Calculations on a neutral vacant bismuth site in Zr6TiBi2 [#157] (27-site supercell, all Δμ = 0 relative to the elemental phases) with LDA (remark: doubtful: it includes the strain energy of another functional's geometry) yield a formation energy of 3.89 eV.
Calculations on a neutral vacant palladium site (site 3 of 3) in Pd5CuSn2 [#55] (32-site supercell, all Δμ = 0 relative to the elemental phases) with PBEsol yield a formation energy of 1.50 eV.
Calculations on a neutral vacant indium site in Ir5ZnIn2B2 [#127] (In-rich) with r²SCAN yield a formation energy of 0.09 eV.
Calculations on a neutral Ir vacancy in Sr2Ir3O8 [C2/m] (site 4h at 0 0.25 0.5, Ir-rich) with r²SCAN yield a formation energy of 1.67 eV.
Calculations on a neutral Xe interstitial in SrPtTeO6 [P312] (27-atom cell, from the pure elements) with HSE06 yield a formation energy of 6.04 eV.
With r2SCAN+rVV10, we obtain for a neutral vacant silver site in Ag3SnSe4 [#121] (Ag-rich) a formation energy of 0.99 eV.
Calculations on a neutral Sn interstitial in Sn4AsTe2S [P2/m] (32-atom cell, from the pure elements) with HSE06 (remark: doubtful: it includes the strain energy of another functional's geometry) yield a formation energy of 1.18 eV.
With HSE06, we obtain for a neutral germanium-on-silicon antisite (site 2 of 2) in Ge5Si2C [#8] (32-site supercell, all Δμ = 0 relative to the elemental phases) (remark: doubtful: it includes the strain energy of another functional's geometry) a formation energy of 0.08 eV.
Calculations on a neutral N vacancy in Ti3N2 [Immm] (N-rich) with r²SCAN yield a formation energy of 4.31 eV.
With r²SCAN, we obtain for a neutral vacant oxygen site in Ir2TaO6 [#136] (O-rich) a formation energy of 3.95 eV.
Calculations on a neutral Sr vacancy (22-fold site) in Sr2ScO3F [P4/nmm] (28-atom cell, from the pure elements) with HSE06 (remark: doubtful: it includes the strain energy of another functional's geometry) yield a formation energy of 8.98 eV.
With r2SCAN+rVV10, we obtain for a neutral vacant indium site in In2AlSb3 [#119] (In-rich) a formation energy of 2.60 eV.
Calculations on a neutral vacant silicon site (3-fold site) in ScCoTiSi2 [#12] (30-site supercell, all Δμ = 0 relative to the elemental phases) with PBEsol yield a formation energy of 3.54 eV.
Calculations on a neutral vacant gallium site (site 1 of 3) in Ba2PdAu3Ga4 [#115] (30-site supercell, all Δμ = 0 relative to the elemental phases) with BEEF-vdW (remark: doubtful: it includes the strain energy of another functional's geometry) yield a formation energy of 0.63 eV.
Calculations on a neutral vacant palladium site in Zr2MnPd [#123] (Pd-rich) with r²SCAN yield a formation energy of 2.09 eV.
With HSE06, we obtain for a neutral vacant gallium site (site 1 of 3) in Ba2PdZn3Ga4 [#115] (30-site supercell, all Δμ = 0 relative to the elemental phases) (remark: doubtful: it includes the strain energy of another functional's geometry) a formation energy of 0.83 eV.
Calculations on a neutral vacant oxygen site in Ba4In6O13 [#45] (Wyckoff position 8c at (0.13, 0.13, 0.5), O-rich limit) with r²SCAN yield a formation energy of 3.16 eV.
With r²SCAN, we obtain for the neutral silver self-interstitial in BaSr2Ag6 [#191] (27-site supercell, all Δμ = 0 relative to the elemental phases) a formation energy of 0.59 eV.
Calculations on a neutral vacant magnesium site (12-fold site) in Ba2Mg17 [#166] (Ba-rich limit, 38-atom supercell) with r²SCAN yield a formation energy of 1.03 eV.
With MACE-MPA-0 (machine-learned potential), we obtain for a neutral hydrogen interstitial defect in CuIn4AlO8 [#216] (28-site supercell, all Δμ = 0 relative to the elemental phases) a formation energy of 0.20 eV.
Calculations on a neutral vacant titanium site in ordered TiGe0.5Si0.5 [#38] (Wyckoff position 2b (0.5, 0, 0.29), in the Ti-rich limit) with r²SCAN yield a formation energy of 2.45 eV.
Calculations on a neutral vacant zirconium site (10-fold site) in ZrSb [#63] (Sb-rich limit, 36-atom supercell) with PET-OMat-S (machine-learned potential) yield a formation energy of 1.36 eV.
With r2SCAN+rVV10, we obtain for a neutral vacant bismuth site in SrPb2Bi [#123] (Bi-rich) a formation energy of 1.08 eV.
With r²SCAN, we obtain for a neutral vacant magnesium site in ordered Mg0.5Zn0.5SiAs2 [#82] (Mg-rich) a formation energy of 3.49 eV.